Within r2SCAN+rVV10, orthorhombic antiperovskite Ba₃GeO is found to have a unit cell volume (20 atoms) of 609.6 Å³.
Ag₂TiF₆ (silver hexafluorotitanate) (P-31m) was studied in GGA-PBEsol, where its unit cell volume equals 128.5 Å³, its number of formula units Z equals 1 and its volume per atom equals 14.27 Å³.
Within r2SCAN+SOC, Zr₃Ti₃Sn₂Si (P-62m) is found to have a unit cell volume of 178.3 Å³ and a number of formula units Z of 1.
Sn₂CdZnO₄ (Cm) was studied in GGA-PBE, where its unit cell volume equals 298.2 Å³, its number of atoms in the cell equals 16 and its volume per atom equals 18.64 Å³.
Within r2SCAN+rVV10, BaNbO₂N (Pmc2₁) is found to have a unit cell volume of 142.1 Å³ and a number of formula units Z of 2.
CrReS6 (P4/m) was studied in r2SCAN+rVV10, where its unit cell volume (Z = 1) equals 153.4 Å³.
Hg₅SSe₂Te₂ (Imm2) was studied in GGA-PBEsol, where its unit cell volume equals 608.7 Å³ and its number of formula units Z equals 2.
Within HSE, Y₃CuSi₂Al₃ (P-62m) is found to have a unit cell volume (9 atoms) of 172.7 Å³.
Nb3TcO10 (C2/m) was studied in r²SCAN, where its unit cell volume equals 1569 Å³, its number of atoms in the cell equals 112 and its volume per atom equals 14.01 Å³.
SmOs₂B₂ (Fddd) was studied in r²SCAN, where its unit cell volume equals 594.4 Å³ and its number of atoms in the cell equals 40.
NbWO₄ (Cm) was studied in PBE+D3(BJ), where its unit cell volume equals 142.7 Å³ and its number of atoms in the cell equals 12.
Within r²SCAN, CsCl-type DyAl is found to have a unit cell volume of 46.00 Å³ and a number of formula units Z of 1.
Within r2SCAN+rVV10, PbFCl-type barium hydride bromide is found to have a unit cell volume of 149.6 Å³, a number of atoms in the cell of 6 and a volume per atom of 24.93 Å³.
Within r²SCAN, VW₃ (Cmmm) is found to have a unit cell volume of 122.1 Å³, a number of atoms in the cell of 8 and a volume per atom of 15.27 Å³.
Within r2SCAN+D4, orthorhombic GeS (Pnma) is found to have a unit cell volume (Z = 4) of 167.8 Å³.
Ta₂Zr₂GeSi (P4mm) was studied in mBEEF, where its unit cell volume (6 atoms) equals 105.1 Å³.